Calculated properties

Compound  Symmetry  Case  Theory  Remark  Result
TaSbF₁₀  P-1, No. 2  electron carriers  HSE06+SOC  -  peak thermoelectric power factor per relaxation time at room temperature 4.3 ×10¹⁰ W/(m K² s); peak thermoelectric power factor per relaxation time at 600 K 8.7 ×10¹⁰ W/(m K² s); peak thermoelectric power factor per relaxation time at 900 K 11 ×10¹⁰ W/(m K² s)
PtRu₂O₆  P-3m1, No. 164  -  r²SCAN  -  Ru spin moment magnitude (with SOC) 0.48 Bohr magnetons
ScMgZr₂O  P4/mmm, No. 123  -  r²SCAN  -  Sc 3d PDOS at EF (states/eV/Sc atom) 0.56; Zr 4d PDOS at EF (states/eV/Zr atom) 0.88; O 2p PDOS at EF (states/eV/O atom) 0.069
HfS₃(001) [P2₁/m]/AlAs(110) [F-43m]  -  -  r2SCAN+rVV10  -  ideal work of separation (W_sep) 0.25 J/m^2; minimum atom–atom distance between film and substrate 3.38 Å; interfacial dipole energy -0.06 eV
SrRu₂Sn₂B  P4/mmm, No. 123  -  r²SCAN  -  elastic tensor component C11 270 GPa; elastic tensor component C12 78.5 GPa; elastic tensor component C13 54.9 GPa; elastic tensor component C33 137 GPa; elastic tensor component C44 59.9 GPa; elastic tensor component C66 97.0 GPa
In₃Al₄P₄As₃  R3m, No. 160  at 1.5 GPa  r²SCAN  -  cell volume per atom 23.2 Å³ per atom
Zn2SiTe4  I-42m  holes  r2SCAN+SOC  -  peak thermoelectric power factor per relaxation time at room temperature 9.2 ×10¹⁰ W/(m K² s); peak thermoelectric power factor per relaxation time at 600 K 27 ×10¹⁰ W/(m K² s); peak thermoelectric power factor per relaxation time at 900 K 45 ×10¹⁰ W/(m K² s)
NiAl(110)/Sr-terminated orthorhombic perovskite-type SrZrO₃(101)  -  -  r2SCAN+rVV10  this method failed a lab check: a work of adhesion's change between two substrates  separation work 1.51 J/m^2; work of adhesion Wad (at most 2γ_metal) 1.51 J/m^2; wetting angle θ 104 deg
Li₄Cr₃VO₈  P2/m, No. 10  -  r2SCAN+U  -  m*h,a 8.4 m_0
AgRuO₃  R-3, No. 148  -  r²SCAN  -  density-of-states mass of conduction electrons 12 m_0; Nc at room temperature 1e+21 cm⁻³; energy distance to the next-lowest conduction band with the same spin orientation 0.06 eV; hole mass 1.3 m_0; hole density-of-states effective mass 4.9 m_0; valence band effective density of states Nv at room temperature 2.7e+20 cm⁻³
Ir₃B₂  Fdd2, No. 43  -  r²SCAN  -  electric field gradient Vzz at B -0.34 ×10²¹ V/m²; ηQ(B) 0.81
Cr₃NiN  P-4m2, No. 115  -  OFR2  -  cell volume per atom 10.4 Å³ per atom
Hf₈N₅  P-4m2, No. 115  -  r²SCAN  -  cell volume per atom 14.2 Å³ per atom
ZnMn₃O₆  P2₁/c, No. 14  -  HSE06  -  maximum magnitude of the atomic-sphere moment μ(Mn) 3.34 Bohr magnetons
Cs5Au4At  I4/m  -  r²SCAN  -  computed direct gap Eg^dir 2.96 eV; computed band gap including spin-orbit coupling 2.77 eV; computed direct band gap with SOC 2.84 eV
K2Ga2O(BO3)2  P321  -  r²SCAN  -  me* 0.52 m_0